We ran SCAN+rVV10 on CsK2RhO2 in I4/mmm and found that its largest spin moment on one atom is 1.378 μB. When Cl2CrF in Immm, #71 ((001) biaxial strain, ε = +2%) is calculated with r2SCAN+rVV10+SOC, the largest spin moment on one atom is 2.921 μB and the largest orbital moment on one atom, in size is 0.023 μB. When the cesium lithium manganese telluride CsLiMnTe2 in I-4m2, #119 is calculated with GGA-PBEsol (remark: not the ground state), the largest spin moment on one atom is 4.339 μB. When MoS3TeV in P3m1, #156 is calculated with HSE06+D3(BJ), the largest spin moment on one atom is 0.990 μB.